formula & space group & system & functional & result \\
\hline
cobalt indium germanide Co2InGe & Fm-3m & - & r²SCAN & average volume per atom 13.5 Å^3/atom \\
Sr-La-Pd-In compound SrLaPd2In4 & Amm2 & - & r²SCAN & reflectance trough wavelength 660 nm; dip reflectance 52 % \\
barium niobium oxide Ba2Nb15O32 & R-3 & - & r²SCAN & rms vibrational amplitude of barium in the c direction at 298 K 0.098 Å; 298 K rms displacement ⟨u_⊥c²⟩^(1/2) of barium atoms 0.135 Å; rms vibrational amplitude of niobium in the c direction at 298 K 0.075 Å; 298 K rms displacement ⟨u_⊥c²⟩^(1/2) of niobium atoms 0.071 Å; rms vibrational amplitude of oxygen in the c direction at 298 K 0.082 Å; 298 K rms displacement ⟨u_⊥c²⟩^(1/2) of oxygen atoms 0.082 Å \\
InMnCl2F & P4/mmm & - & r2SCAN+U & Néel point 90 K; mean-field ordering temperature 131 K; paramagnetic Curie–Weiss temperature -150 K; spin wave (SW) bandwidth W_SW 14 meV; highest magnon speed 6.7 km s⁻¹; min. magnon speed 3.8 km s⁻¹ \\
CuGeAsS & R3m & - & HSE & heat of formation -0.28 eV per atom \\
Mn3OF5 & P-1 & - & r2SCAN+U & density of states at the Fermi energy 0.15 per eV per atom \\
bismuth magnesium oxide Bi4MgO8 & P1 & - & r²SCAN & dimensionless Fröhlich coupling strength for electrons 2.14; conduction-band polaron binding energy 110 meV; electron polaron effective mass 1.3 m0; average energy of the polar longitudinal-optic modes 50 meV \\
Sr-Sc-In compound SrScIn2 & Pmma & - & r²SCAN & density of states at the Fermi energy 0.56 per eV per atom \\
cesium tin fluoride Cs2SnF6 & P-3m1 & - & GGA-PBEsol & average high-frequency dielectric constant 2.322; long-wavelength refractive index n_∞ averaged over polarisation directions 1.524; optical birefringence (extraordinary minus ordinary) -0.023 \\
interface of In0.5Al0.3125Ga0.1875As with GaAs1−xSbx (x = 0.9375) on a (110) InP substrate & - & - & HSE06 with spin–orbit coupling & electron barrier from In0.5Al0.3125Ga0.1875As into GaAs0.0625Sb0.9375 0.354 eV; hole barrier from In0.5Al0.3125Ga0.1875As into GaAs0.0625Sb0.9375 -1.03 eV; calculated band gap E_g of In0.5Al0.3125Ga0.1875As 1.11 eV; calculated band gap E_g of GaAs0.0625Sb0.9375 0.428 eV \\
Fe-Pt-Ag compound Fe4Pt5Ag & P4/mmm & - & r²SCAN & average volume per atom 14.4 Å^3/atom \\
MoW2S8 & P-3m1 & - & rev-vdW-DF2 & heat of formation -0.28 eV per atom \\
double perovskite NbInBa2O6 & - & Sn_In & r2SCAN with HSE06 band edges & number of unpaired spins in charge state +1 0.00; number of unpaired spins in charge state 0 1; number of unpaired spins in charge state -1 0.00 \\
barium cerium titanium oxide BaCeTi2O5 & P4/mmm & - & r2SCAN+U & Ba 5p orbital occupancy per atom 5.9; occupied Ba 5p band center relative to the Fermi level -14.02 eV; Ce 5d orbital occupancy per atom 1.6; occupied Ce 5d band center relative to the Fermi level -4.35 eV; Ce 4f orbital occupancy per atom 1.2; occupied Ce 4f band center relative to the Fermi level -1.13 eV \\
ordered La2ZnGa0.5Al0.5 & R-3m & - & r²SCAN & shear modulus G 26.7 GPa; modulus of elasticity 68.1 GPa; Poisson's ratio (μ) 0.28; density ρ 6.02 g/cm3; hydrostatic bulk modulus 50.4 GPa; Ranganathan–Ostoja-Starzewski anisotropy index 0.68 \\
CBr4 & Cmc21 & - & HSE06+BSE & binding energy of the lowest Q = 0 exciton 2.212 eV; energy of the lowest optically active exciton 3.271 eV \\